Crystal & Symmetry & System & Functional & Remark & Result & experiment \\
\hline
rhombohedral Be$_2$CON$_2$ & R$\bar{3}$m & - & r2SCAN+rVV10 & - & density ρ 2.58 g/cc; energy above the convex hull of competing phases 47 meV atom⁻¹; cohesive energy E$_c$ 6.05 eV atom⁻¹ & - \\
tetragonal Pd$_9$MnNb$_2$ & P4/mmm & - & DFT-PBEsol & - & transverse acoustic velocity v$_T$ in polycrystalline form 2.904 km/s; θ$_D$ from the mean sound velocity 393.3 K & - \\
orthorhombic Sn$_3$Pt$_2$PdY$_2$La & Amm2 & - & DFT (r2SCAN) & - & average Bader volume per La atom 20.8 Å3; average Bader volume per Y atom 15.6 Å3; average Bader volume per Pd atom 21.5 Å3; average Bader volume per Pt atom 28.3 Å3; average Bader volume per Sn atom 24.0 Å3 & - \\
monoclinic Al$_2$Cu$_2$Te$_3$Se & C2 & T/K = 300 & r2SCAN+rVV10 & - & lattice thermal conductivity (κ$_l$) along [100] 8.7 W m⁻¹ K⁻¹; κ$_{lat}$ (b axis) 8.0 W m⁻¹ K⁻¹; phonon thermal conductivity parallel to c 8.5 W m⁻¹ K⁻¹ & - \\
AlMo2N5 & P3m1 & - & DFT (r2SCAN) & - & density ρ 6.19 g/cc; energy above the convex hull of competing phases 89 meV atom⁻¹; cohesive energy E$_c$ 5.50 eV atom⁻¹; D(E$_F$) 0.05 per eV per atom & - \\
Tl3YU2Te6 & C2/m & - & r2SCAN+rVV10 shifted to the HSE06 gap & - & computed excess of the optical onset over the energy gap 0.14 eV; E$_{onset}$ (direct absorption, α = 10/μm) 1.51 eV; direct absorption coefficient at 589 nm 14 per μm; maximum theoretical PV efficiency for a 0.5-micrometer-thick absorber (direct absorption only) 28.7 % & - \\
monoclinic YCsSiO$_4$ & P2$_1$/m & - & DFT (r2SCAN) & - & distance to the convex hull 27 meV atom⁻¹; cohesive energy E$_c$ 6.11 eV atom⁻¹; density ρ 4.33 g/cc & - \\
glassy 28.7BaO–27.9Bi$_2$O$_3$–43.3SiO$_2$ (mol%) & - & - & r2SCAN+rVV10 & a learned potential made the glass & isochoric specific heat capacity from harmonic phonons at 500 K 0.359 J g⁻¹ K⁻¹; isochoric specific heat capacity from harmonic phonons at 600 K 0.372 J g⁻¹ K⁻¹ & - \\
La2CoFeO6 & R-3 & - & hybrid DFT (HSE06) & - & computed band-gap energy 3.03 eV & - \\
bixbyite yttria & - & Ca-Ge pair (CaY–GeY) & PBE0 & - & (2+/+) CTL above the VBM 0.92 eV; (+/0) CTL above the VBM 1.34 eV; (0/2-) CTL above the VBM 4.34 eV & - \\
tetragonal Ga$_5$IrNi$_4$ & P4/mmm & - & DFT (r2SCAN) & - & number of electrons in occupied 4p states per Ga atom 2.4; occupied Ga 4p band centre relative to E$_F$ -4.93 eV & - \\
monoclinic CrSrF$_5$ & P2$_1$/c & - & r2SCAN+U & - & magnetic ordering temperature in the mean-field approximation 4.1 K; Curie–Weiss temperature -3.3 K & CrSrF5 (phase not stated): Curie-Weiss temperature = -18 K (magnetic susceptibility) \\